First-principles data

CrTiO3 [#9] was studied in r²SCAN+U, where its density equals 4.80 g/cm^3.